Computed values

MACE-MPA-0 (machine-learned potential) predicts that Fe3Pt2PdNi6 (Pmm2, #25) (remark: without LO-TO splitting) has a highest phonon wavenumber at q = 0 (without LO–TO splitting) of 249 cm⁻¹.

r2SCAN+U predicts that Ba3FeRhO6 (R-3c, #167) (remark: without LO-TO splitting) has a highest phonon wavenumber at q = 0 (without LO–TO splitting) of 585 cm⁻¹.

r2SCAN predicts that TlIO3 (R3m, #160) (remark: without LO-TO splitting) has a highest phonon wavenumber at q = 0 (without LO–TO splitting) of 747 cm⁻¹.

r2SCAN predicts that MgYIr2Ga2 (P-3m1) (-2% biaxial strain in the (0001) plane) (remark: without LO-TO splitting) has a highest phonon wavenumber at q = 0 (without LO–TO splitting) of 328 cm⁻¹.

r2SCAN+rVV10 predicts that CsAuSe (Cmcm, #63) (remark: without LO-TO splitting) has a highest phonon wavenumber at q = 0 (without LO–TO splitting) of 233 cm⁻¹.

Stillinger-Weber (force field) predicts that Cd4Hg2S4TeSe (P1) (+4.5% biaxial strain in the (001) plane, other dimensions held) (remark: without LO-TO splitting) has a highest phonon wavenumber at q = 0 (without LO–TO splitting) of 333 cm⁻¹.

MACE-MPA-0 (machine-learned potential) predicts that Ti2Cu3Al (P63/mmc, #194) (remark: without LO-TO splitting) has a highest phonon wavenumber at q = 0 (without LO–TO splitting) of 372 cm⁻¹.

r2SCAN gives ScWN3 (P21/m, #11) (remark: without LO-TO splitting) a highest phonon wavenumber at q = 0 (without LO–TO splitting) of 974 cm⁻¹.

r2SCAN+U gives Ca2VF8 (C2/m, #12) (remark: has imaginary modes; without LO-TO splitting) a highest phonon wavenumber at q = 0 (without LO–TO splitting) of 681 cm⁻¹.

r2SCAN predicts that Nb3Sb3O13 (Cm) (remark: has imaginary modes; without LO-TO splitting) has a highest phonon wavenumber at q = 0 (without LO–TO splitting) of 907 cm⁻¹.

r2SCAN+rVV10 gives ordered BaAs0.5P0.5 (Cm, #8) (remark: without LO-TO splitting) a highest phonon wavenumber at q = 0 (without LO–TO splitting) of 323 cm⁻¹.

PET-OMAD-S (machine-learned potential) gives Zr2Zn2GaGe (P-6m2, #187) (remark: without LO-TO splitting) a highest phonon wavenumber at q = 0 (without LO–TO splitting) of 266 cm⁻¹.

PET-OMAD-S (machine-learned potential) predicts that Ga4SeS3 (Cmmm) (remark: without LO-TO splitting) has a highest phonon wavenumber at q = 0 (without LO–TO splitting) of 213 cm⁻¹.

r2SCAN predicts that Na2Mo2O7 (Cmce, #64) (remark: without LO-TO splitting) has a highest phonon wavenumber at q = 0 (without LO–TO splitting) of 964 cm⁻¹.

r2SCAN gives ScPt2Si (Cmcm, #63) (remark: without LO-TO splitting) a highest phonon wavenumber at q = 0 (without LO–TO splitting) of 403 cm⁻¹.

EAM (force field) predicts that CoPtCu2 (I-4m2, #119) (remark: without LO-TO splitting) has a highest phonon wavenumber at q = 0 (without LO–TO splitting) of 275 cm⁻¹.

PET-OMat-S (machine-learned potential) predicts that NiAuAg4 (P4/mmm, #123) (remark: without LO-TO splitting) has a highest phonon wavenumber at q = 0 (without LO–TO splitting) of 213 cm⁻¹.

r2SCAN predicts that K3MnCrO8 (R3m, #160) (remark: without LO-TO splitting) has a highest phonon wavenumber at q = 0 (without LO–TO splitting) of 1009 cm⁻¹.

PBEsol predicts that CuCdAlS3 (Cm, #8) (-1% (001) biaxial strain) (remark: without LO-TO splitting) has a highest phonon wavenumber at q = 0 (without LO–TO splitting) of 465 cm⁻¹.

r2SCAN predicts that ErSF (P4/nmm, #129) (remark: without LO-TO splitting) has a highest phonon wavenumber at q = 0 (without LO–TO splitting) of 378 cm⁻¹.

PET-OMat-S (machine-learned potential) gives RuIrNi3Al5 (P4mm) (remark: without LO-TO splitting) a highest phonon wavenumber at q = 0 (without LO–TO splitting) of 410 cm⁻¹.

PBEsol predicts that FeV2InN (P4/mmm, #123) (remark: without LO-TO splitting) has a highest phonon wavenumber at q = 0 (without LO–TO splitting) of 619 cm⁻¹.

HSEsol gives BaMgPdCd (R3m, #160) (remark: without LO-TO splitting) a highest phonon wavenumber at q = 0 (without LO–TO splitting) of 253 cm⁻¹.

r2SCAN gives YMoN3 (Cmcm, #63) (remark: without LO-TO splitting) a highest phonon wavenumber at q = 0 (without LO–TO splitting) of 940 cm⁻¹.